Computed values

Hf1 O6 Ti1 Zr1 in Imm2
functional: PBEsol
cell volume (18 atoms): 183.4 Å³

As2 Co2 Ti1 Zr1 in P4̄m2
functional: r2SCAN
volume of the conventional unit cell (6 atoms): 92.23 Å³